r2SCAN meta-GGA predicts that TeSe3O9 [Cc] has a highest polar longitudinal frequency of 960 cm-1.
r2SCAN and r2SCAN+rVV10 gives K2Pb3(CO3)3F2 [P63/mmc] a highest polar longitudinal frequency of 1501 cm-1.
r2SCAN meta-GGA gives CaYAl3O7 [P21] a highest polar longitudinal frequency of 940 cm-1.
r2SCAN meta-GGA predicts that ordered Mg0.8Hg0.2S [R3m] has a highest polar longitudinal frequency of 422 cm-1.
r2SCAN and r2SCAN+rVV10 gives 4H-CdBr2 a highest polar longitudinal frequency of 183 cm-1.
r2SCAN meta-GGA gives double perovskite Ba2ZnWO6 a highest polar longitudinal frequency of 699 cm-1.
r2SCAN meta-GGA gives Ba3(CO3)Cl4 [Pnma] a highest polar longitudinal frequency of 1485 cm-1.
r2SCAN meta-GGA gives La6Ge2RuS14 [P3] a highest polar longitudinal frequency of 435 cm-1.
r2SCAN meta-GGA predicts that NaSmS2 [R-3m] has a highest polar longitudinal frequency of 308 cm-1.
r2SCAN meta-GGA gives MgZn7O8 [Cm] a highest polar longitudinal frequency of 604 cm-1.
r2SCAN meta-GGA gives ZnSiAsP [I212121] a highest polar longitudinal frequency of 480 cm-1.
r2SCAN and HSE06 gives AgMgRuF6 [P-31c] a highest polar longitudinal frequency of 574 cm-1.
r2SCAN meta-GGA predicts that ZrGeF6 [Fm-3m] (remark: has imaginary modes) has a highest polar longitudinal frequency of 589 cm-1.
r2SCAN meta-GGA predicts that Na4TeO5 [P-1] has a highest polar longitudinal frequency of 706 cm-1.
r2SCAN and r2SCAN+rVV10 gives V2O5 [P21/c] a highest polar longitudinal frequency of 1039 cm-1.
r2SCAN meta-GGA gives LiSbS2 [C2/c] a highest polar longitudinal frequency of 337 cm-1.
r2SCAN meta-GGA gives In2O(PO4) [P-1] a highest polar longitudinal frequency of 1128 cm-1.
r2SCAN and r2SCAN+rVV10 predicts that Ca3As2 [P-3m1] has a highest polar longitudinal frequency of 267 cm-1.
r2SCAN and r2SCAN+rVV10 predicts that MgCdTe2 [Pm] has a highest polar longitudinal frequency of 283 cm-1.
r2SCAN and r2SCAN+rVV10 gives BaSn2S3 [P21/m] a highest polar longitudinal frequency of 333 cm-1.
r2SCAN meta-GGA predicts that cubic Sm2O3 has a highest polar longitudinal frequency of 582 cm-1.
r2SCAN and r2SCAN+rVV10 gives BaAgSb [P-6m2] a highest polar longitudinal frequency of 160 cm-1.
r2SCAN and r2SCAN+rVV10 predicts that RbLiSe [P4/nmm] has a highest polar longitudinal frequency of 380 cm-1.
r2SCAN and r2SCAN+rVV10 gives 6H-CdI2 [P3m1] a highest polar longitudinal frequency of 150 cm-1.
r2SCAN meta-GGA gives Ca3Si9B36C [R3m] a highest polar longitudinal frequency of 1060 cm-1.
r2SCAN meta-GGA predicts that Rb3MgH5 [I4/mcm] has a highest polar longitudinal frequency of 1311 cm-1.
r2SCAN meta-GGA gives γ-PbGe4O9 a highest polar longitudinal frequency of 947 cm-1.
r2SCAN+rVV10 and PBEsol+U gives InCrSe3 [Pnma] a highest polar longitudinal frequency of 280 cm-1.
r2SCAN meta-GGA predicts that ordered GaAs0.25P0.75 [P-43m] has a highest polar longitudinal frequency of 384 cm-1.
r2SCAN meta-GGA predicts that BiMoO4F [C2/m] has a highest polar longitudinal frequency of 980 cm-1.
r2SCAN and r2SCAN+rVV10 predicts that Ag2GeTeS2 [Imm2] has a highest polar longitudinal frequency of 419 cm-1.
r2SCAN meta-GGA gives Ba2ErSbO6 [Fm-3m] a highest polar longitudinal frequency of 711 cm-1.